- Ca2 Nb1 O6 Y1 (C2/m): HSE06 hybrid DFT calculated band gap 4.81 eV
- Si₀.₃₆C₀.₆₄:H glass (11 at.% H, density 2.362 g/cm³): r2SCAN+rVV10 (remark: a learned potential made the glass) κ_min (Cahill-Pohl, 300 K) 1.6 W/mK, Cahill-Pohl lower limit to the thermal conductivity at high T 2.3 W/mK, longitudinal speed of sound 9.55 km s⁻¹, vT 5.75 km s⁻¹
- SrCdSbBr (R-3m): HSE06 hybrid DFT calculated Eg (1L) 1.18 eV
- H2 Na2 Se1 (C2/c): r2SCAN meta-GGA electron effective mass me* along the b direction 0.34 mₑ, effective electron mass at 8° to the ab-plane normal 0.35 mₑ, electron m* at 8° relative to the a axis 0.65 mₑ
- C₁₀H₁₆CoO₁₀ (P1̄): r2SCAN+U+rVV10 μ_Co 2.64 Bohr magnetons
- C2 Ca2 Rh1 (P3̄m1): r2SCAN meta-GGA lightness (L*) 71, a* (CIELAB colour) -14, color parameter b* 3, C* 14
- F3 Lu1 (Pm3̄m): r2SCAN meta-GGA nearest-neighbour bond length d(Lu–F) 2.13 Å
- Ni2 Si4 Y3 (C2/m): r2SCAN meta-GGA imaginary part of the interband dielectric function at 3 eV 13, imaginary part of the interband dielectric function at 5 eV 9.6
- Co3 Nb1 O8 (P1): HSE06 hybrid DFT magnitude of the largest Co magnetic moment within atomic spheres 1.06 Bohr magnetons
- Cl8 Fe2 Tl3 (P1̄): r2SCAN meta-GGA mean combined spin moment of each Fe atom and the polarization it induces 4.49 Bohr magnetons
- Ca1 Mn1 O6 Te1 (P3̄1c): r2SCAN+SOC magnetocrystalline anisotropy K 0.11 MJ/m³, magnetocrystalline energy 0.080 meV per magnetic atom
- Bi2 Ge3 Se6 (R3m), temperature: 300 K: r2SCAN+rVV10 size of cubic forces relative to harmonic forces in per cent for classical thermal motion 20, 100 × τ_4ph⁻¹/τ_total⁻¹ for heat-carrying modes 8, coherence contribution to lattice thermal conductivity in percent 11
- vanthoffite Na₆Mg(SO₄)₄: HSE06 hybrid DFT calculated Eg^dir 7.45 eV, calculated SOC-corrected band gap 7.42 eV
- Cu1 Ga1 (C2/m): r2SCAN meta-GGA imaginary part of the interband dielectric function at 0.5 eV 76, imaginary part of the interband dielectric function at 0.75 eV 56, imaginary part of the interband dielectric function at 1 eV 36, imaginary part of the interband dielectric function at 1.25 eV 28, imaginary part of the interband dielectric function at 1.5 eV 30, imaginary part of the interband dielectric function at 2 eV 29
- Au1 Ga1 Hf1 (F4̄3m), temperature: 300 K: r2SCAN meta-GGA size of cubic forces relative to harmonic forces in per cent for classical thermal motion 14, 100 × τ_4ph⁻¹/τ_total⁻¹ for heat-carrying modes 5, coherence contribution to lattice thermal conductivity in percent 1
- antiferroelectric PbZrO₃(001)/chalcopyrite CuAlTe₂(001) heterojunction: r2SCAN+rVV10 with HSE06 band edges VBO (film − the substrate) -0.120 eV, CBO (film − the substrate) 1.30 eV
- Li1 Nd2 O6 Ru1 (P2₁/c): r2SCAN meta-GGA (remark: may include the filling of a band) extraction voltage of the most weakly bound Li atom 4.62 V, binding energy of the most weakly bound Li atom 4.62 eV
- YbSiO3 (Pm-3m): r2SCAN meta-GGA imaginary part of the interband dielectric function at 0.5 eV 0.54, imaginary part of the interband dielectric function at 0.75 eV 0.26, imaginary part of the interband dielectric function at 1 eV 0.19, imaginary part of the interband dielectric function at 1.25 eV 0.33, imaginary part of the interband dielectric function at 1.5 eV 0.88, imaginary part of the interband dielectric function at 2 eV 0.97
- Ge3 Ni2 Y3 (Cmcm): r2SCAN meta-GGA EFG tensor eigenvalue Vzz for Ni 3.10 ×10²¹ V/m², asymmetry parameter of the electric field gradient at Ni 0.67, Ni quadrupolar coupling magnitude 12.2 MHz, highest NQR transition frequency for Ni 6.52 MHz
- Cl6 Cs2 S1 (Fm3̄m): r2SCAN+rVV10 average net Bader charge per Cs atom 0.87 e, average net Bader charge per S atom 0.91 e, average net Bader charge per Cl atom -0.44 e
- Ni8Sn (I4/mmm): r2SCAN meta-GGA imaginary part of the interband dielectric function at 0.5 eV 86, imaginary part of the interband dielectric function at 0.75 eV 42, imaginary part of the interband dielectric function at 1 eV 37, imaginary part of the interband dielectric function at 1.25 eV 33, imaginary part of the interband dielectric function at 1.5 eV 28, imaginary part of the interband dielectric function at 2 eV 18
- TiRuCoGa (F-43m): BEEF-vdW lowest optical phonon frequency at Γ (imaginary shown as negative) 218.8 cm-1
- Co1 Er1 Si1 (Pnma), (0 0 1) slab, top layer Er, then Si: r2SCAN meta-GGA WF 2.30 eV
- Hf1 Nb1 P1 (Pnma): r2SCAN meta-GGA elastic shear modulus 108 GPa, Young's modulus (Y) 272 GPa